- SrAgIrF6 (space group P-31c): r2SCAN shifted to the HSE06 gap + SOC refractive index at long wavelengths 1.70, electronic permittivity 2.88, refractive index at 589 nm 1.72, birefringence at long wavelengths 0.034, birefringence at 589 nm 0.039, Abbe number 39
- W₂O₃(PO₄)₂ (space group #62): r²SCAN energy above hull 0.0 meV/atom, cohesive energy 5.91 eV/atom, density 5.06 g/cm³, formation energy with spin-orbit coupling -2.304 eV/atom
- KGd₂AgS₄ (space group #63): r2SCAN shifted to the HSE06 gap theoretical onset above band gap 0.39 eV, onset of direct absorption at 10 per μm 3.39 eV, direct absorption at 589 nm 0.00 per μm, efficiency of an ideal solar cell 0.5 μm thick by direct absorption 8.0 %
- TiVB (space group #63): r²SCAN formation energy -0.58 eV/atom